When the (102) surface of KBrF4 (space group I4/mcm) is calculated with r2SCAN+rVV10, the surface energy is 0.32 J/m².
We ran r2SCAN on RbHgIrF₆ (space group #149) and found that its mean Bader basin volume (Rb) is 27.4 Å³, its mean Bader basin volume (Hg) is 21.4 Å³, its mean Bader basin volume (Ir) is 14.1 Å³ and its mean Bader basin volume (F) is 15.8 Å³.
We ran r2SCAN on a (101̄1)-oriented surface of ScCo₆Ge₄Si₂ (space group #191) (7.4-Å-thick slab) and found that its surface energy is 1.86 J/m².
When TiPtPd₂ (space group #123) (with the lattice vectors of HfPtPd₂) is calculated with PBEsol, the lowest optical phonon at the zone centre (negative if imaginary) is 99.32 cm⁻¹.
We ran HSE06 + spin-orbit coupling on YAgSi (space group P-62m) and found that its undoped conductivity over relaxation time (a, 300 K) is 17 ×10¹⁸ per Ω m s, its undoped conductivity over relaxation time (a, 600 K) is 20 ×10¹⁸ per Ω m s, its undoped conductivity over relaxation time (a, 900 K) is 24 ×10¹⁸ per Ω m s, its undoped conductivity over relaxation time (c, 300 K) is 60 ×10¹⁸ per Ω m s, its undoped conductivity over relaxation time (c, 600 K) is 67 ×10¹⁸ per Ω m s and its undoped conductivity over relaxation time (c, 900 K) is 76 ×10¹⁸ per Ω m s.
We ran r2SCAN + spin-orbit coupling on MgHg₃Se₄ (space group #215) (remark: The undoped crystal's own electrons and holes change the coefficient by 10 μV/K or more up to 10¹⁸ per cm³ at 300 K, up to 10¹⁹ at 600 K and up to 10²⁰ at 900 K, and the second set's often at heavier doping and lower temperature too. Those values, of which some even have their sign reversed, hang on the gap, and on giving electrons and holes the same relaxation time. r2SCAN usually makes a gap too narrow. HSE06 gives these bands a gap of 0.65 eV) and found that its undoped Seebeck coefficient (300 K) is -312 μV/K, its undoped Seebeck coefficient (600 K) is -160 μV/K and its undoped Seebeck coefficient (900 K) is -115 μV/K.
When Rb₂TlRhF₆ (space group #225) is calculated with PET-OMat-S+D3(BJ) (machine-learned potential) (remark: without LO-TO splitting), the highest zone-center phonon is 488 cm⁻¹.
We ran HSE06 on CuAg₂Pd (space group #139) and found that its bulk modulus is 114 GPa.
When BaAgGa₂Ge (space group #44) is calculated with r2SCAN, the interband ε2 (0.5 eV) is 50, the interband ε2 (0.75 eV) is 38, the interband ε2 (1 eV) is 23, the interband ε2 (1.25 eV) is 22, the interband ε2 (1.5 eV) is 19 and the interband ε2 (2 eV) is 23.
When PbBiO₂F (space group #156) is calculated with r2SCAN+rVV10 shifted to the HSE06 gap, the refractive index at 589 nm (across c) is 2.35 and the refractive index at 589 nm (along c) is 2.33.
When holes in PbAlO(BO3) (space group Pnma) is calculated with r2SCAN + spin-orbit coupling, the Seebeck coefficient at 300 K (doping 1e+18 per cm³) is 534 μV/K, the Seebeck coefficient at 300 K (doping 1e+19 per cm³) is 338 μV/K, the Seebeck coefficient at 300 K (doping 1e+20 per cm³) is 155 μV/K and the Seebeck coefficient at 300 K (doping 1e+21 per cm³) is 40 μV/K.
When GaAlO3 (space group Pna21) (at 300 K) is calculated with r2SCAN, the median free path (heat carriers) is 30 nm, the median speed (heat carriers) is 3.9 km/s and the median lifetime (heat carriers) is 7.2 ps.